Calculated properties

* InLuO₃ in P6₃cm, No. 185: DD-RSH-CAM with spin-orbit coupling theoretical minimum direct energy gap less the fundamental gap with the dielectric-dependent range-separated hybrid DD-RSH-CAM 0.24 eV